Computed values

crystal & symmetry & case & functional & remark & result \\
\hline
rhombohedral LaAlO3(10-14) on cubic SnTe(110) & - & - & r2SCAN+rVV10 & - & interface separation energy 0.610 J/m2; minimum atom–atom distance between film and substrate 2.18 Å; interfacial dipole -0.569 eV \\
O6Ta2Ti(110) & P42/mnm & - & r2SCAN & - & surface ionization energy 4.08 eV \\
BiPd2F8 & C2/m & - & HSE06 & - & largest sphere-integrated Pd moment magnitude 0.31 Bohr magnetons \\
Cs2Pd2Te4Th & C2/m & - & r2SCAN+rVV10 & - & Im ε_inter at ħω = 3 eV 6.0; Im ε_inter at ħω = 5 eV 6.2 \\
VAuGa & P-62m & on the lattice of VIrGa & LAK & - & magnetic moment 0.81 μ_B/atom \\
Al10TaW & P312 & - & HSE06 & without LO-TO splitting & highest-frequency Γ mode without LO–TO splitting 401 cm⁻¹ \\
B2H13MgN3(001) & P21/c & terminated by N (out of NH) over a half-occupied layer of H, H (out of NH) and HB, from the bulk band edges & r2SCAN+rVV10 & - & E_vac − E_CBM 1.66 eV \\
TaIr3 & R-3m & Nb substituting for Ta (site 1 of 2), 1 in 12 & PBEsol & - & electronic density of states near the Fermi level (within about 0.4 eV) 0.410 states/eV per atom \\
Cu2TlAlTe4 & I-42m & - & HISS+SOC & - & calculated band gap 0.39 eV \\
AsMg2N3 & Cmc21 & H interstitial & HSE06 & - & transition level ε(+1/-1) measured from the VBM 3.19 eV; transition level ε(+1/-1) measured down from the CBM 0.91 eV \\
Al6CaPd4 & P-6m2 & - & r2SCAN & - & L* value 85; CIELAB red-green coordinate a* -1; colour coordinate b* 13; chroma in the CIE L*a*b* colour space 13 \\
LaS3Se3Tm3 & I213 & - & r2SCAN & - & shear modulus G 25 GPa; Young's modulus of elasticity 64 GPa \\